Computed values

Compound	Space group	System	Theory	Volume per atom [Å3/atom]
ZnCoMn<sub>2</sub>	P4mm	-1.5% biaxial strain in the (100) plane	PET-OMat-S (machine-learned potential)	11.7
RhCoCr<sub>4</sub>	Pmma	2 + 2 superlattice	PBEsol	11.5
Mo<sub>10</sub>B<sub>4</sub>AsP	I422	-	HSE06	12.4
ZrPdF<sub>6</sub>	R-3	-	r2SCAN	15.4
SnAg<sub>2</sub>MgSe<sub>4</sub>	P-42m	-	PET-MAD-S 1.6 (machine-learned potential)	27.3
orthorhombic TiWNb2Si4	Pmm2	-	HSE06	15.2
ZnLaSr<sub>2</sub>	P4mm	-	r2SCAN	39.3
TaEr<sub>8</sub>Eu<sub>7</sub>Te<sub>16</sub>	R-3m	-	r2SCAN+rVV10	29.8